Simulation summary

BaRuAs (space group P4/nmm), +1% biaxial strain in the (001) plane by DFT-r2SCAN → lowest zone-center optical phonon frequency (negative if imaginary) 62.25 1/cm